Computed values

Task: estimate the r2SCAN+rVV10 result for a RbHoO<sub>2</sub>(10-11) (R-3m)/MgGeP<sub>2</sub>(110) (I-42d) stack.
Answer: work of separation 1.15 J/m², shortest distance across 1.90 Å and interface dipole -4.49 eV

Task: estimate the r2SCAN+rVV10 result for a Nb<sub>2</sub>O<sub>5</sub>(100) (C2/c)/WS<sub>2</sub>(0001) (P6<sub>3</sub>/mmc) stack.
Answer: work of separation 0.375 J/m², shortest distance across 2.98 Å and interface dipole 0.208 eV

Task: estimate the r2SCAN+rVV10 result for a HfSiS(001) (P4/nmm)/Ti<sub>5</sub>Si<sub>4</sub>(001) (P4<sub>1</sub>2<sub>1</sub>2) stack.
Answer: work of separation 1.35 J/m², shortest distance across 2.35 Å and contact potential 1.10 eV

Task: estimate the r2SCAN+rVV10 result for Fm-3m Na2Se(111) on P-3m1 BaMg2Bi2(0001).
Answer: work of separation 0.919 J/m², shortest distance across 2.66 Å and interface dipole -1.49 eV